Calculated properties

Compound, Symmetry, Theory, Result
hexagonal Pd7B3, P6_3mc, r2SCAN, theoretical density 10.47 g cm⁻³; energy relative to competing phases 26 meV per atom; cohesive energy of the solid 4.97 eV atom⁻¹; DOS at EF 0.35 per eV per atom
L21 Co2CrGa, -, r2SCAN, theoretical density 8.71 g cm⁻³; cohesive energy of the solid 4.00 eV atom⁻¹; DOS at EF 0.50 per eV per atom
"glassy silicon tantalum aluminum oxynitride (Ta/(Si+Ta+Al) = 0.28, Al/(Si+Ta+Al) = 0.14, N/(N+O) = 0.22)", -, a learned potential, mass per unit volume 4.048 g cm⁻³; number density of atoms 69.998 atoms/nm³; mean cation coordination number 4.293
monoclinic C10H16ClNO, P2_1, r2SCAN+rVV10, theoretical density 1.29 g cm⁻³